Simulation summary

Compound, Symmetry, Method, Result
FeIr5, "Cm, no. 8", DFT (r2SCAN), elastic constant (C46) 23.7 GPa
Ce(SO4)(OH), P21/c, r2SCAN+U, elastic constant (C44) 31.0 GPa; elastic constant (C55) 56.3 GPa; elastic constant (C66) 30.3 GPa; elastic constant (C15) -1.9 GPa; elastic constant (C25) 5.1 GPa; elastic constant (C35) -4.0 GPa
NiAu2(NH3)2(CN)4, "C2/c, no. 15", r2SCAN+rVV10, elastic constant (C44) 3.9 GPa; elastic constant (C55) 32.0 GPa; elastic constant (C66) 17.8 GPa; elastic constant (C15) 30.7 GPa; elastic constant (C25) 4.0 GPa; elastic constant (C35) 37.3 GPa
BaAgIn3, Cmcm, DFT (r2SCAN), elastic constant (C44) 26.3 GPa; elastic constant (C55) 27.3 GPa; elastic constant (C66) 28.6 GPa
Ta2PtSe2S4, C2/m, r2SCAN+rVV10, elastic constant (C11) 41.3 GPa; elastic constant (C12) 12.3 GPa; elastic constant (C13) 22.2 GPa; elastic constant (C22) 179 GPa; elastic constant (C23) 28.3 GPa; elastic constant (C33) 171 GPa
Hg2ZnS3, Cmc21, DFT (r2SCAN), elastic constant (C11) 92.8 GPa; elastic constant (C12) 53.9 GPa; elastic constant (C13) 43.5 GPa; elastic constant (C22) 94.1 GPa; elastic constant (C23) 44.6 GPa; elastic constant (C33) 108 GPa
Sr2Rh2Al3, C2/m, DFT (r2SCAN), elastic constant (C44) 67.1 GPa; elastic constant (C55) 35.2 GPa; elastic constant (C66) 30.3 GPa; elastic constant (C15) -10.2 GPa; elastic constant (C25) 8.8 GPa; elastic constant (C35) 21.5 GPa
Sr2Ga2Al, C2/m, DFT (r2SCAN), elastic constant (C44) 39.6 GPa; elastic constant (C55) 27.8 GPa; elastic constant (C66) 31.5 GPa; elastic constant (C15) -8.4 GPa; elastic constant (C25) 4.3 GPa; elastic constant (C35) -2.7 GPa
MgFeP2O7, "P-1, no. 2", r2SCAN+U, elastic constant (C11) 147 GPa; elastic constant (C12) 89.1 GPa; elastic constant (C13) 74.4 GPa; elastic constant (C22) 271 GPa; elastic constant (C23) 67.9 GPa; elastic constant (C33) 197 GPa
Ca2PdPtZn, "Imm2, no. 44", DFT (r2SCAN), elastic constant (C11) 136 GPa; elastic constant (C12) 45.8 GPa; elastic constant (C13) 75.2 GPa; elastic constant (C22) 109 GPa; elastic constant (C23) 40.0 GPa; elastic constant (C33) 149 GPa
CuNiV4O12, C2, r2SCAN+U, elastic constant (C44) 30.0 GPa; elastic constant (C55) 34.8 GPa; elastic constant (C66) 47.6 GPa; elastic constant (C15) -6.7 GPa; elastic constant (C25) -9.7 GPa; elastic constant (C35) -6.3 GPa
Sr2CuF8, "P-1, no. 2", DFT (r2SCAN), elastic constant (C45) -6.8 GPa; elastic constant (C46) -0.2 GPa; elastic constant (C56) -1.4 GPa
Ti3Fe2Ga3, "P-62m, no. 189", DFT (r2SCAN), elastic constant (C11) 216 GPa; elastic constant (C12) 88.8 GPa; elastic constant (C13) 71.4 GPa; elastic constant (C33) 172 GPa; elastic constant (C44) 86.7 GPa
Zr3NiRhAuAl3, "P-6, no. 174", DFT (r2SCAN), elastic constant (C11) 241 GPa; elastic constant (C12) 86.0 GPa; elastic constant (C13) 123 GPa; elastic constant (C33) 203 GPa; elastic constant (C44) 96.2 GPa
goethite (FeO(OH)), Pnma, r2SCAN+U, elastic constant (C44) 59.3 GPa; elastic constant (C55) 68.1 GPa; elastic constant (C66) 77.4 GPa
kononovite (NaMg(SO4)F), -, DFT (r2SCAN), elastic constant (C46) 6.8 GPa